DFT results

## RbTl2MoF6 (space group P21/c)
r2SCAN+U results
main component Vzz of the EFG tensor at Rb: -5.79 ×10²¹ V/m²
rubidium electric field gradient (EFG) asymmetry parameter: 0.22
magnitude of the Rb quadrupole coupling constant: 18.7 MHz
max. NQR freq. (Rb): 9.43 MHz
main component Vzz of the EFG tensor at Tl: -3.24 ×10²¹ V/m²
thallium electric field gradient (EFG) asymmetry parameter: 0.94

## CsY4BiTe4 (space group No. 166)
r2SCAN meta-GGA results
calculated bandgap energy: 0.00 eV

## Ti3SnO8 (space group No. 21)
HSE06+BSE results
ground-state direct-exciton binding energy: 0.603 eV
RI at 589 nm (incl. excitons): 2.385

## AgZnTaO4 (space group No. 82)
CHGNet 0.3.0 (machine-learned potential) results
B0: 41 GPa

## InAl3As4 (space group P-43m), Mg on In's site
r2SCAN with HSE06 band edges results
trap level Et − Ev (0/-): 0.09 eV
trap depth Ec − Et (0/-): 2.09 eV

## In5Al2P7 (space group No. 160)
PET-OMat-S (machine-learned potential) results
B0: 64 GPa

## Mg3Zn2Sn (space group No. 123)
r2SCAN meta-GGA results
DOS at EF with SOC: 0.36 per eV per atom

## MoAl5 (space group P6322)
r2SCAN meta-GGA results
imaginary dielectric function ε2 (interband only) at 0.5 eV: 13
imaginary dielectric function ε2 (interband only) at 0.75 eV: 13
imaginary dielectric function ε2 (interband only) at 1 eV: 17
imaginary dielectric function ε2 (interband only) at 1.25 eV: 18
imaginary dielectric function ε2 (interband only) at 1.5 eV: 24
imaginary dielectric function ε2 (interband only) at 2 eV: 34